Calculated properties

DFT (r2SCAN) gives the (201̄) surface of thulium molybdenum carbide (Tm₂Mo₂C₃) (space group #12) (top layer half a layer of C, then Tm) a direction-averaged surface stress (tensile positive) of -1.1 N/m.